- Pnma TiB(101) on Fm-3m Mg2Ge(111): r2SCAN+rVV10 (remark: this method failed a lab check: work of separation) work per unit area to separate the interface into two free surfaces 2.26 J/m2
- Ti2AlC (0001) [P63/mmc] with a Pd (111) [Fm-3m] overlayer: r2SCAN+rVV10 work per unit area to separate the interface into two free surfaces 5.70 J/m2, shortest nearest-neighbour distance across the interface 2.38 Å, Φ(film) − Φ(substrate) 0.56 eV